- TaNbFe4 (F-43m): DFT (r2SCAN) electronic DOS at the Fermi energy 1.04 per eV per atom
- thulium oxide iodide (P4/nmm, no. 129), O interstitial: r2SCAN+rVV10 with HSE06 band edges (remark: further charges may be stable; 4f levels left out) E(-1/-2) - E_VBM 2.90 eV, E_CBM - E(-1/-2) 1.37 eV
- Ba3SbP (P21/c): r2SCAN and r2SCAN+rVV10 static εr 19.2
- CdCoOS (P4/nmm, no. 129): DFT (r2SCAN) (remark: doubtful: the run may have ended in a false, metastable or unconverged electronic or spin state) min. optical phonon freq. at Γ (imag. as negative) -723.0 1/cm
- GaN5Sr6 (P6_3/mcm, no. 193), T = 300 K: DFT (r2SCAN) 50% quantile of the κL-weighted phonon frequency distribution 46 1/cm, 90% quantile of the κL-weighted phonon frequency distribution 133 1/cm
- AgAuTi4 (P4/mmm, no. 123): DFT (PBEsol) elastic stiffness constant C33 166.7 GPa, elastic stiffness constant C44 88.72 GPa, Poisson's ratio νH in the Hill approximation 0.333, longitudinal sound speed in the polycrystalline material 4.973 km/s, transverse sound velocity vt of the polycrystalline aggregate 2.491 km/s, elastic Debye temperature θD 326.1 K
- Bi2Rh3 (C2/m, no. 12): r2SCAN+rVV10 (remark: the magnetic order is undecided) net spin moment 0.00 μB per atom
- CeBiNpN2 (I4mm): DFT (r2SCAN) size of the spin moment per cerium atom with spin-orbit interaction included 0.25 Bohr magnetons, size of the spin moment per neptunium atom with spin-orbit interaction included 2.28 Bohr magnetons, total spin mag. moment incl. SO coupling 2.76 μB per formula unit
- GaN (110) (F-43m) covered by Sb (0001) (R-3m): r2SCAN+rVV10 with HSE06 band edges (remark: this method failed a lab check: a barrier's change between two metals on one substrate) electron barrier height 1.14 eV, hole barrier height 1.86 eV
- Mg3MnO4 (Pmmm), at 300 K: r2SCAN+U cubic anharmonicity of the forces at classical thermal amplitudes as a percentage of the harmonic term 14, 100 × τ_4ph⁻¹/τ_total⁻¹ for heat-carrying modes 7, Wigner coherence term as a percentage of total κL 2
- AlInO7Zn4 (P6_3/mmc, no. 194): HSE03 calculated VBM–CBM gap 2.74 eV
- La3Si5 (P-62c, no. 190): DFT (r2SCAN) plasma energy ħω_p 2.30 eV, rms electron group velocity at EF 3.67 ×10⁵ m/s, product of electrical resistivity ρ and carrier mean free path λ 37.4 ×10⁻¹⁶ Ω m², lowest plasma frequency ωp 1.08 eV, plasma frequency along the direction where it is highest 2.71 eV, ρλ along the most favorable axis 27.3 ×10⁻¹⁶ Ω m²
- Nd2BC (C2/m): vdW-DF3-opt2 E_form -0.33 eV atom⁻¹
- BeCdTe2 (Pna2_1, no. 33): r2SCAN+rVV10 RMS atomic displacement (Te, a axis, 298 K) 0.106 Å, root-mean-square displacement of tellurium atoms along b at 298 K 0.103 Å, 298 K rms displacement ⟨u_c²⟩^(1/2) of tellurium atoms 0.101 Å
- NbFeSi (Cmcm): DFT (r2SCAN) E_form -0.51 eV atom⁻¹
- aluminum orthoarsenate (Cmmm, no. 65), (100) facet, thickness t = 6.0 Å: vdW-DF-cx surface IP 8.11 eV
- Ba2TmCu3O7 (Pmmm): DFT (r2SCAN) (remark: 4f moments left out) largest atomic magnetic moment 0.42 Bohr magnetons, net magnetization 0.00 T, abs(P(EF)) 0.00 %, E(lowest non-FM order) − E(FM) -20 meV per magnetic atom
- Cu2SSiTe3Zn (Pc, no. 7): TASK calculated VBM–CBM gap 1.19 eV
- BaCl6MgRb2 (P2_1/c, no. 14): r2SCAN+rVV10 electron occupation of the 4p subshell per rubidium atom 6.0, band center ε_4p − E_VBM of occupied Rb states -8.30 eV, electron occupation of the 5p subshell per barium atom 6.0, band center ε_5p − E_VBM of occupied Ba states -10.23 eV, electron occupation of the 3p subshell per chlorine atom 5.8, band center ε_3p − E_VBM of occupied Cl states -0.83 eV
- FeLaO6Ti2 (R3, no. 146), neutral Ti antisite on the La site, supercell size: 40 atoms: BEEF-vdW average DOS within approximately ±0.4 eV of the Fermi level 0.444 states/eV per atom, degree of spin polarisation around EF -66.25 %, total magnetization of the cell 13 Bohr magnetons, max. atomic spin moment ms 3.529 Bohr magnetons
- As2B3Sb (I-4m2, no. 119), ε_biax = -2% in the (001) plane: hybrid DFT (HSE06) calculated smallest direct gap 1.677 eV
- FOSe (P1, no. 1): r2SCAN+rVV10 E above hull 144 meV per atom, cohesive energy 3.17 eV atom⁻¹, volumetric mass density 3.99 g/cm³
- thortveitite-type scandium digermanate (C2/m, no. 12): DFT (PBEsol) min. optical phonon freq. at Γ (imag. as negative) -57.93 1/cm
- B12MgSr (P4/mmm, no. 123): DFT (r2SCAN) effective mass of holes in the a–b plane 0.32 m₀, hole effective mass along c 0.31 m₀
- FeO7P2Sr (P2_1/c, no. 14), (001) facet, outermost layer O, subsurface Sr: r2SCAN+U O surface-atom displacement along the outward normal, referenced to the slab center -0.35 Å
- Cu3Mn2F12·12H2O (P-1, no. 2): hybrid DFT (HSE06) max. abs. magnetic moment per Mn atom (within atomic spheres) 3.29 Bohr magnetons, max. abs. magnetic moment per Cu atom (within atomic spheres) 0.80 Bohr magnetons
- CaIrNSi (P4/nmm, no. 129): DFT (r2SCAN) position of the reflectivity dip 450 nm, dip reflectance 24 %
- ErHo2Na3S6 (C2/m, no. 12): DFT (r2SCAN) VB1–VB2 splitting 0.00 eV
- LaOF (001) (P4/nmm)/WSe2 (0001) (P6_3/mmc) heterostructure: r2SCAN+rVV10 with HSE06 band edges valence band offset Ev(LaOF) − Ev(WSe2) -1.29 eV, conduction band offset Ec(LaOF) − Ec(WSe2) 3.68 eV
- C13H20ClGaN2O2 (P-1, no. 2): r2SCAN+rVV10 volume 8.9 Å³/atom
- PZr3 (I-4, no. 82), (211) facet: DFT (r2SCAN) surface energy per unit area 1.90 J/m²
- sodium hexafluoroplatinate(IV) (P321, no. 150), electrons: HSE06 + spin-orbit coupling (remark: The electrons are so heavy that they may hop rather than move in bands, which the calculation assumes) peak thermoelectric power factor per relaxation time at 300 K 3.6 ×10¹⁰ W/(m K² s), peak thermoelectric power factor per relaxation time at 600 K 2.7 ×10¹⁰ W/(m K² s), peak thermoelectric power factor per relaxation time at 900 K 2.0 ×10¹⁰ W/(m K² s)